First-principles data

formula	space group	method	result
triclinic C16H20FNO2	No. 1	r²SCAN+rVV10	energy above hull (E_hull) 181 meV per atom; energy of cohesion 4.76 eV/atom; density ρ 1.37 g cm⁻³
rhombohedral Hf4C3N	No. 166	r2SCAN meta-GGA	Wulff shape elongation 1; particle flatness (Wulff model) 1; percentage of total facet area from the dominant form in the equilibrium morphology 98 %; Wulff-shape surface energy Σγ_hkl A_hkl/ΣA_hkl 1.814 J/m^2; formation energy ΔE_f for a 5 nm crystallite -1.134 eV/atom; sphericity of the equilibrium crystal shape 0.81